## Ba2HfS6Ti (R-3m, No. 166)
DFT-r2SCAN results
valence-band hole effective mass within the ab plane: 0.62 m₀
hole mass parallel to the c-axis: 1.4 m₀

## Cd4MgSe4Te (Imm2, No. 44)
DFT-HSE06 results
remark: doubtful
orientationally averaged effective hole mass (harmonic average): 0.350 m₀

## ILuO (P4/nmm, No. 129), (100) face, atoms: as cut
band alignment in G0W0 (on r²SCAN's bands) results
surface ionization energy (G0W0): 6.29 eV
surface G0W0 electron affinity: 1.17 eV

## monolayer SnS on TaC(100)
r²SCAN+rVV10 results
remark: the sheet didn't stay whole
work of adhesion W_adh for rigid separation: 0.833 J m-2
interface distance d: 2.88 Å
work function Φ of the contact: 3.67 eV
ΔE_vac on adding the sheet: -0.0317 eV

## AgBr3Cu (C2/c, No. 15)
r²SCAN+U+rVV10 results
ΔHf: -0.4 eV/atom

## tetragonal BLiO2
DFT-r2SCAN results
E_hull: 0.0 meV atom⁻¹
cohesive energy: 5.92 eV/atom
mass density: 2.90 g/cm3
experiment: BLiO2 (P21/c): density = 2.18 g/cm³

## Mn2Al13 (P-1)
DFT-r2SCAN results
density of states at the Fermi level: 0.37 per eV per atom

## N4NiSrZr2 (Cmcm, No. 63)
DFT-r2SCAN results
elastic constant C11: 368 GPa
elastic constant C12: 90.0 GPa
elastic constant C13: 79.3 GPa
elastic constant C22: 337 GPa
elastic constant C23: 100 GPa
elastic constant C33: 324 GPa

## Am2Se4Sr (I-42d, No. 122)
r²SCAN+rVV10 results
mean atomic volume: 25 Å³/atom

## Pd5Se4 (P21/c), (001) surface, 10.8 Å film
DFT-PBEsol results
density of states within about 0.2 eV of the Fermi energy: 0.422 states/eV per atom

## GeSc2Se4 (C2/m, No. 12)
DFT-HSE06 results
computed direct gap Eg^dir: 1.58 eV

## NaSbSe4Zn (I-4, No. 82)
r²SCAN+rVV10 results
magnetic moment: 0.0 μB per atom

## Cu4NbZn (F-43m, No. 216), on the lattice of MgNbCu4
DFT-r2SCAN results
lowest optical-branch frequency at the BZ center (negative for an imaginary mode): 72.76 cm⁻¹

## EuKMo2O8 (P-1, No. 2)
DFT-r2SCAN results
average self-force constant of K: 47 N/m
average self-force constant of Eu: 172 N/m
average self-force constant of Mo: 899 N/m
average self-force constant of O: 245 N/m

## Br4CrLi (P2/m, No. 10)
r²SCAN+U+rVV10 results
rms displacement of Li along the a axis at 298 K: 0.189 Å
root-mean-square displacement of lithium atoms along b at 298 K: 0.152 Å
root-mean-square displacement of lithium along the c axis at 298 K: 0.147 Å
rms displacement of Cr along the a axis at 298 K: 0.113 Å
root-mean-square displacement of chromium atoms along b at 298 K: 0.092 Å
root-mean-square displacement of chromium along the c axis at 298 K: 0.104 Å

## As3Yb4 (I-43d, No. 220)
DFT-r2SCAN results
magnitude of the Yb spin magnetic moment with spin-orbit coupling: 0.13 μB
total spin magnetic moment with spin-orbit coupling: 0.50 μB per formula unit

## Ce4O9Pt (Fmmm, No. 69), (133) face
DFT-r2SCAN results
remark: with the H2O split
E_ads(H2O) on a metal or metalloid ion: -1.90 eV
ΔΔE_ads(H2O − NH3) at a metal/metalloid ion site: 0.43 eV

## Heusler Co2HfSn
DFT-r2SCAN results
avg. Bader vol. (Co): 14.3 Å³
avg. Bader vol. (Hf): 13.2 Å³
avg. Bader vol. (Sn): 18.3 Å³

## As7Ga5In3Sb (Pm, No. 6)
mBEEF results
remark: doubtful: it includes the strain energy of another functional's geometry
ΔHf: -0.3 eV/atom

## As4Sr3 (Fdd2, No. 43), tin at the arsenic position, site 16b at 0.09 0.5 0.0, in the growth that favours it most
r²SCAN+rVV10 with HSE06 band edges results
defect formation energy at the valence band maximum (q = +1): 1.24 eV
defect formation energy at the valence band maximum (q = 0): 1.31 eV
defect formation energy at the valence band maximum (q = -1): 1.91 eV

## AlCMn3 (Pm-3m, No. 221), compare: mixture
PBEsol against the same mixture relaxed again results
PBEsol energy relative to the mixture of competing phases: -57 meV atom⁻¹

## clinocervantite (O2Sb), oxygen monovacancy, site 8f at 0.19 0.45 0.68, in the growth that favours it most
r²SCAN with HSE06 band edges results
formation energy for EF in the middle of the band gap: 1.65 eV

## FOV (Pmn2_1, No. 31)
DFT-HSE06 results
computed electronic band gap: 2.1 eV

## double perovskite DyNbO6Sr2, dysprosium antisite on the strontium site
r²SCAN with HSE06 band edges results
remark: further charges may be stable
emission FWHM at 300 K for hole capture in charge state 0: 0.66 eV

## Zr3C2 (R-3m)
DFT-r2SCAN results
density of states at the Fermi level: 0.42 per eV per atom

## As2La (P2_1/c, No. 14), p-type carriers
HSE06 with spin–orbit coupling results
thermopower at 300 K for a doping level of 1e+18 cm⁻³: 459 uV/K
thermopower at 300 K for a doping level of 1e+19 cm⁻³: 266 uV/K
thermopower at 300 K for a doping level of 1e+20 cm⁻³: 98 uV/K
thermopower at 300 K for a doping level of 1e+21 cm⁻³: 31 uV/K

## CaY3Pt2 (Pmc21)
DFT-r2SCAN results
density of states at the Fermi level: 0.97 per eV per atom

## NaO5PtS (C2/c, No. 15)
DFT-r2SCAN results
closest S–O contact distance: 1.45 Å
closest Pt–O contact distance: 1.89 Å
closest Na–O contact distance: 2.36 Å

## B2 IrSc
PBEsol with spin–orbit coupling results
energy of the highest-frequency phonon mode: 43 meV

## B2 RuSc, (110) face, terminated by RuSc over RuSc
DFT-r2SCAN results
E_surf: 2.0 J m-2

## Au2Nb2Ta (I4/mmm, No. 139)
DFT-r2SCAN results
density of states at the Fermi level with spin-orbit coupling: 0.71 per eV per atom

## MnO2Se2Y2 (C2/m, No. 12)
DFT-r2SCAN results
electric field gradient Vzz at Y: 10.4 ×10²¹ V/m²
asymmetry parameter of the electric field gradient at Y: 0.61
electric field gradient Vzz at Mn: -9.68 ×10²¹ V/m²
asymmetry parameter of the electric field gradient at Mn: 0.07
magnitude of the Mn quadrupole coupling constant: 77.2 MHz
highest ν_NQR(Mn): 23.1 MHz